* MoV2TiN4 (P3m1): DFT (r2SCAN) lowest optical phonon at the zone centre (negative if imaginary) 154.6 cm⁻¹